Calculated properties

1. VGa3Na3O8 [C2/m]: r2SCAN+U shifted to the HSE06 gap n(0) 1.86, electronic dielectric constant 3.45, n(589 nm) 1.90, long-wavelength refractive-index anisotropy 0.174, optical anisotropy Δn (589 nm) 0.197, Abbe's number 30
2. Mg2PbRb3Cl9 [P-3m1]: r2SCAN+rVV10 shifted to the HSE06 gap n(0) 1.74, electronic dielectric constant 3.04, n(589 nm) 1.78, long-wavelength refractive-index anisotropy 0.014, optical anisotropy Δn (589 nm) 0.015, Abbe's number 33
3. UIn2Br2Cl4 [C2/m]: r2SCAN+U shifted to the HSE06 gap n(0) 1.90, electronic dielectric constant 3.60, n(589 nm) 1.96, long-wavelength refractive-index anisotropy 0.101, optical anisotropy Δn (589 nm) 0.124, Abbe's number 20
4. BiLaBa2O6 [P2_1/c]: r2SCAN shifted to the HSE06 gap n(0) 2.03, electronic dielectric constant 4.13, n(589 nm) 2.09, long-wavelength refractive-index anisotropy 0.017, optical anisotropy Δn (589 nm) 0.018, Abbe's number 24
5. C24H18BrCo2KO8 [P-1]: r2SCAN+rVV10 shifted to the HSE06 gap n(0) 1.82, electronic dielectric constant 3.33, n(589 nm) 1.87, long-wavelength refractive-index anisotropy 0.126, optical anisotropy Δn (589 nm) 0.183, Abbe's number 22
6. PtPr2BaO5 [P4/mbm]: r2SCAN shifted to the HSE06 gap n(0) 2.22, electronic dielectric constant 4.93, n(589 nm) 2.29, long-wavelength refractive-index anisotropy 0.030, optical anisotropy Δn (589 nm) 0.038, Abbe's number 24
7. C9H12CuN4O4 [P-1]: r2SCAN+rVV10 shifted to the HSE06 gap n(0) 1.70, electronic dielectric constant 2.89, n(589 nm) 1.73, long-wavelength refractive-index anisotropy 0.299, optical anisotropy Δn (589 nm) 0.335, Abbe's number 31
8. K3TbGe3O10H2 [Pnma]: r2SCAN shifted to the HSE06 gap n(0) 1.63, electronic dielectric constant 2.67, n(589 nm) 1.65, long-wavelength refractive-index anisotropy 0.036, optical anisotropy Δn (589 nm) 0.038, Abbe's number 52